| Compound | Symmetry | Functional | Isochoric heat capacity (50 K) [J/(mol K)] | Isochoric heat capacity (100 K) [J/(mol K)] | Isochoric heat capacity (200 K) [J/(mol K)] | Isochoric heat capacity (298 K) [J/(mol K)] | Isochoric heat capacity (600 K) [J/(mol K)] | Isochoric heat capacity (1000 K) [J/(mol K)] | measured |
|---|---|---|---|---|---|---|---|---|---|
| ErPdTl | P-62m | r²SCAN | 43.2 | 63.9 | 71.7 | 73.5 | 74.4 | 74.7 | - |
| barium yttrium manganese oxide (Ba₅Y₈Mn₄O₂₁) | I4/m | r2SCAN+U | 152 | 391 | 680 | 802 | 904 | 931 | - |
| breathing pyrochlore CuInCr₄S₈ | - | r²SCAN | 53 | 151 | 267 | 308 | 337 | 344 | - |
| Heusler Rh₂MnGe | - | r²SCAN | 22.8 | 60.8 | 86.8 | 93.6 | 98.0 | 99.2 | - |
| vanadium dioxide fluoride (VO2F) | Cc | r²SCAN | 9.6 | 30.0 | 59.2 | 73.6 | 90.8 | 96.0 | - |
| Ni3Mo2O8(TeO3) | C2/m | r2SCAN+U | 42 | 131 | 255 | 318 | 388 | 410 | - |
| CuInSiS4 | I-4 | r²SCAN | 42.7 | 85.4 | 133.0 | 151.9 | 168.0 | 172.2 | - |
| Li6MoN4 | P42/nmc | r²SCAN | 9 | 44 | 134 | 189 | 248 | 264 | - |
| 24R-carborundum (SiC) | - | r²SCAN | 0.4 | 4.2 | 16.0 | 26.4 | 41.4 | 46.6 | SiC (phase not stated): heat capacity = 26.8 J/(mol K) (ceramic, 298 K, sintered) |
| Mg4V2O9 | P-3c1 | r²SCAN | 20 | 81 | 202 | 272 | 342 | 362 | - |
| magnesium manganese scandium sulfide (Mg₂MnSc₂S₆) | C2/m | r²SCAN | 44 | 135 | 222 | 249 | 267 | 272 | - |
| lanthanum aluminum telluride (LaAlTe₃) | C2/m | r2SCAN+rVV10 | 60.0 | 92.5 | 113.0 | 119.0 | 123.0 | 124.0 | - |
| intermetallic CuAu₃ | Pm3̄m | r²SCAN | 56.0 | 84.4 | 95.6 | 97.6 | 99.2 | 99.6 | - |
| double perovskite Sr₂SmSbO₆ | - | r²SCAN | 42 | 101 | 170 | 203 | 235 | 244 | - |
| epsilon-iron monosilicide (FeSi) | P2₁3 | r²SCAN | 3.4 | 16.6 | 35.2 | 42.2 | 47.8 | 49.2 | heat capacity = 47.8 J/(mol K) (298.16 K) |
| TmRuSi | Pnma | r²SCAN | 20.7 | 44.1 | 63.0 | 69.0 | 73.2 | 74.4 | - |
| quartz (silicon dioxide) (SiO2) | P3₂21 | r²SCAN | 6.0 | 15.9 | 32.4 | 44.1 | 62.1 | 69.6 | heat capacity = 42.6 J/(mol K) (quartz) |
| phase Egg (AlSiO₃(OH)) | - | r²SCAN | 2.8 | 16.8 | 59.5 | 93.1 | 139.3 | 157.5 | - |
| CrSnIrO6 | P42nm | r2SCAN+U | 15.3 | 54.0 | 120.6 | 160.2 | 204.3 | 216.9 | - |
| vanadium molybdenum fluoride (V₂MoF₈) | C2/m | r2SCAN+U | 36 | 104 | 192 | 230 | 262 | 270 | - |
| CsTl2MnCl5 | I4/mcm | r2SCAN+U+rVV10 | 127.8 | 180.0 | 208.8 | 216.9 | 222.3 | 224.1 | - |
| Na₂Ca₃Si₃O₁₀ | C2/c | r²SCAN | 38 | 130 | 252 | 319 | 401 | 430 | - |
| Fe₂BP₃O₁₂ | P6₃/m | r2SCAN+U | 36 | 104 | 209 | 277 | 378 | 419 | - |
| Ba2NiRuO6 | R-3m | r2SCAN+U | 47 | 105 | 175 | 207 | 237 | 245 | - |
| CuIn₃P₂Te₂ | P4̄m2 | r2SCAN+rVV10 | 74.4 | 130.4 | 173.6 | 187.2 | 196.0 | 198.4 | - |
| barium aluminum antimonide (Ba₃AlSb₃) | Cmce | r2SCAN+rVV10 | 96.6 | 140.0 | 163.1 | 169.4 | 172.9 | 174.3 | - |
| potassium bismuth oxide (KBiO₂) | C2/c | r²SCAN | 27.2 | 52.0 | 76.8 | 87.2 | 96.0 | 98.4 | - |
| Ag2AlBS4 | I-4 | r²SCAN | 50.4 | 91.2 | 143.2 | 167.2 | 190.4 | 196.0 | - |
| intermetallic LaNi₂Al₅ | Immm | r²SCAN | 32.8 | 95.2 | 157.6 | 178.4 | 193.6 | 197.6 | - |
| stannite-type CuZn₂GaS₄ | - | r²SCAN | 48.0 | 101.6 | 159.2 | 179.2 | 194.4 | 197.6 | - |
| Sr₄SbPO | I4mm | r2SCAN+rVV10 | 69.3 | 121.1 | 154.7 | 164.5 | 172.2 | 173.6 | - |
| Y3Co2Ge3 | Cmcm | r²SCAN | 55.2 | 132.0 | 177.6 | 189.6 | 196.8 | 198.4 | - |